Simulation summary

orthorhombic Be₂ZnSi₃N₆ in C222, orthorhombic was studied in r2SCAN meta-GGA, where its cell volume V (Z = 2) equals 215.0 Å³ and its volume per atom equals 8.960 Å³.
cubic PtRhV₄ in F4̄3m, cubic was studied in PET-OMat-S (machine-learned potential), where its cell volume equals 326.3 Å³ and its number of formula units Z equals 4.
Within r²SCAN+rVV10, rhombohedral Bi₄Ge₃Te₉ in R3̄m, rhombohedral is found to have a conventional cell volume (hexagonal axes) of 1516 Å³ and a number of formula units Z of 3.
monoclinic Sc₃Lu₃P₂As₃Sb in Cm, monoclinic was studied in HSE12s, where its conventional cell volume equals 530.3 Å³ and its number of formula units Z equals 2.